Simulation summary

[r²SCAN] ZrNi₄In (space group F-43m): energy above hull = 0.0 meV/atom, cohesive energy = 4.83 eV/atom, states at Fermi level = 0.79 per eV per atom, unenhanced Sommerfeld coefficient = 11.16 mJ/(mol K²), density = 9.06 g/cm³